r2SCAN with HSE06 band edges predicts that Al_Mg in Mg6SeS5 (space group C2/m) (site 8j at 0.24 0.33 0.75) has a transition level above valence band (+1/0) of 3.26 eV, a transition level below conduction band (+1/0) of 0.28 eV, a transition level above valence band (0/-1) of 3.38 eV and a transition level below conduction band (0/-1) of 0.16 eV.

HSE06 hybrid DFT gives Fe_Mo in molybdenite (MoS2) (space group P6_3/mmc) a transition level above valence band (0/-1) of 0.64 eV and a transition level below conduction band (0/-1) of 0.81 eV.

HSE06 hybrid DFT gives Mg vacancy in CaMg3GeN4 (space group Cm) (site 2a at 0.79 0 0.15) a transition level above valence band (-1/-2) of 0.98 eV and a transition level below conduction band (-1/-2) of 1.35 eV.

r2SCAN with HSE06 band edges predicts that F_O in Bi2P4O13 (space group C2/c) (site 8f at 0.11 0.49 0.39) (remark: further charges may be stable) has a transition level above valence band (+1/-1) of 4.12 eV and a transition level below conduction band (+1/-1) of 2.21 eV.

HSE06 hybrid DFT gives the V_O–Hf_Y complex in cubic Y2O3 a transition level above valence band (0/-1) of 5.34 eV, a transition level below conduction band (0/-1) of 0.32 eV, a transition level above valence band (-1/-2) of 5.55 eV and a transition level below conduction band (-1/-2) of 0.11 eV.

r2SCAN with HSE06 band edges predicts that Ru_i in diamond cubic Si has a transition level above valence band (+1/0) of 0.27 eV, a transition level below conduction band (+1/0) of 0.87 eV, a transition level above valence band (0/-1) of 1.08 eV and a transition level below conduction band (0/-1) of 0.07 eV. As measured, Si (Fd-3m) has a defect level above the valence band of 0.26 eV (single crystal, for Ru, donor, interstitial, DLTS) and a defect level below the conduction band of 0.22 eV (for Ru, acceptor, interstitial).

DD-RSH-CAM predicts that Se_Ga in GaPSeS3 (space group P1) has a transition level above valence band (+3/+2) of 0.22 eV, a transition level below conduction band (+3/+2) of 3.45 eV, a transition level above valence band (+2/+1) of 0.43 eV, a transition level below conduction band (+2/+1) of 3.24 eV, a transition level above valence band (+1/0) of 1.21 eV and a transition level below conduction band (+1/0) of 2.46 eV.

HSE06 hybrid DFT gives P on Si's site in 15R-SiC (space group R3m) (site 3a at 0 0 0.27) a transition level above valence band (+1/0) of 2.81 eV and a transition level below conduction band (+1/0) of 0.05 eV. In the lab, SiC (4H, P63mc) shows a defect level below the conduction band of 93 meV, or 0.093 eV (for P, donor). In the lab, SiC (6H, P63mc) shows a defect level below the conduction band of 110 meV, or 0.11 eV (for P, donor, cubic sites, electrical measurements).

r2SCAN with HSE06 band edges predicts that Ga_Be in BeSeO3·H2O (space group P2_12_12_1) (remark: further charges may be stable) has a transition level above valence band (+1/-1) of 3.99 eV and a transition level below conduction band (+1/-1) of 2.59 eV.

HSE06 hybrid DFT predicts that P_In in WZ InP has a transition level above valence band (+2/+1) of 0.91 eV, a transition level below conduction band (+2/+1) of 0.57 eV, a transition level above valence band (+1/0) of 0.92 eV and a transition level below conduction band (+1/0) of 0.55 eV.

r2SCAN with HSE06 band edges predicts that interstitial H in half-Heusler YPdBi (space group F-43m) has a transition level above valence band (0/-1) of 0.01 eV and a transition level below conduction band (0/-1) of 0.30 eV.

HSE06 hybrid DFT gives Mg_Ga in Ga3AlO6 (space group P-1) (site 2i at 0.08 0.32 0.19) (remark: further charges may be stable) a transition level above valence band (0/-1) of 0.74 eV and a transition level below conduction band (0/-1) of 3.89 eV.

HSE06 hybrid DFT gives Sc vacancy in ScAlO3 perovskite (space group Pnma) a transition level above valence band (-2/-3) of 1.70 eV and a transition level below conduction band (-2/-3) of 4.87 eV.

HSE06 hybrid DFT predicts that F_O in α-Bi2O3 (space group P2_1/c) (site 4e at 0.28 0.2 0.21) has a transition level above valence band (+1/-1) of 2.88 eV and a transition level below conduction band (+1/-1) of 0.49 eV.

HSE06 hybrid DFT predicts that Be_B in SrMgB2O5 (space group P2_1/c) (site 4e at 0.18 0.09 0.43) has a transition level above valence band (+2/+1) of 0.41 eV, a transition level below conduction band (+2/+1) of 6.21 eV, a transition level above valence band (+1/0) of 1.26 eV, a transition level below conduction band (+1/0) of 5.36 eV, a transition level above valence band (0/-1) of 1.44 eV and a transition level below conduction band (0/-1) of 5.18 eV.

r2SCAN with HSE06 band edges gives In_i in spinel MgIn2S4 (remark: further charges may be stable) a transition level above valence band (+3/+2) of 1.43 eV, a transition level below conduction band (+3/+2) of 1.32 eV, a transition level above valence band (+2/+1) of 1.57 eV, a transition level below conduction band (+2/+1) of 1.18 eV, a transition level above valence band (+1/0) of 2.70 eV and a transition level below conduction band (+1/0) of 0.05 eV.

r2SCAN with HSE06 band edges gives Li_Zn in clinopyroxene CaZnGe2O6 (space group C2/c) (remark: further charges may be stable) a transition level above valence band (0/-1) of 0.99 eV and a transition level below conduction band (0/-1) of 3.52 eV.

HSE06 hybrid DFT gives Sm_Cd in Cd2GeSiP4 (space group I-4) (site 2c at 0 0.5 0.25) (remark: 4f levels left out) a transition level above valence band (+1/0) of 1.80 eV, a transition level below conduction band (+1/0) of 0.29 eV, a transition level above valence band (0/-1) of 2.00 eV and a transition level below conduction band (0/-1) of 0.08 eV.

r2SCAN+rVV10 with HSE06 band edges gives Te on Sb's site in zinc-blende InSb (space group F-43m) (remark: further charges may be stable) a transition level above valence band (+1/0) of 0.36 eV and a transition level below conduction band (+1/0) of 0.00 eV. Measurements on InSb (F-43m) find a defect level below the conduction band of 0.6 meV (for Te, donor).

HSE06 hybrid DFT predicts that C_Sb in Ga4Sb3As (space group I-42m) (site 4d at 0 0.5 0.25) has a transition level above valence band (0/-1) of 0.02 eV and a transition level below conduction band (0/-1) of 0.85 eV.

DD-RSH-CAM gives Li_Zn in ZnGeAsP (space group Cc) a transition level above valence band (0/-1) of 0.03 eV and a transition level below conduction band (0/-1) of 1.66 eV.

r2SCAN with HSE06 band edges gives V_O in Ba3SiO5 (space group I4/mcm) (site 4c at 0 0 0) (remark: further charges may be stable) a transition level above valence band (+2/+1) of 2.52 eV, a transition level below conduction band (+2/+1) of 2.50 eV, a transition level above valence band (+1/0) of 3.98 eV and a transition level below conduction band (+1/0) of 1.04 eV.

HSE06 hybrid DFT gives V_Ge in Ba2GeO4 (space group P2_1/c) a transition level above valence band (0/-2) of 2.83 eV, a transition level below conduction band (0/-2) of 3.00 eV, a transition level above valence band (-2/-4) of 3.32 eV and a transition level below conduction band (-2/-4) of 2.50 eV.

r2SCAN+rVV10 with HSE06 band edges predicts that Re_Mo in WMoTe2Se2 (space group P-6m2) (remark: further charges may be stable) has a transition level above valence band (+1/0) of 1.02 eV and a transition level below conduction band (+1/0) of 0.03 eV.